{"formula": "CdIrBr6", "sg": "C2/m", "xc": "r2SCAN+rVV10 shifted to the HSE06 gap", "refractive index at 589 nm (at 22° from a)": 1.76, "refractive index at 589 nm (along b)": 1.67, "refractive index at 589 nm (at 42° from c)": 2.17}
{"formula": "amorphous Si81P19 oxide", "xc": "r2SCAN+rVV10", "remark": "a learned potential made the glass", "density [g/cm³]": 2.30}
{"formula": "SrThP2S8", "sg": "P42/mbc", "xc": "HSE06", "computed band gap [eV]": 3.4}
{"formula": "P63/mmc Cr2AlC(0001) on P63/mmc Zr(0001)", "xc": "r2SCAN+rVV10", "work of separation [J/m²]": 4.68, "shortest distance across [Å]": 2.58, "contact potential [eV]": 0.358}
{"formula": "Ir2In3 (0001)", "sg": "P-3m1", "case": "22.0 Å film", "xc": "r2SCAN", "density of states within about 0.2 eV of the Fermi level [states/eV per atom]": 0.529}
{"formula": "Cd4BiTeSBr", "sg": "I-4m2", "case": "on the lattice of Ca4BiTeSBr", "xc": "r2SCAN+SOC", "density of states within about 0.2 eV of the Fermi level [states/eV per atom]": 0.330}
{"formula": "Sc3FeGe3", "sg": "C2/m", "xc": "r2SCAN", "elastic constant (C46) [GPa]": 3.0}
{"formula": "Tb2O3", "sg": "P-3m1", "case": "(10-11) surface, 8.3 Å film", "xc": "SevenNet-0 (machine-learned potential)", "surface energy [J/m2]": 1.4}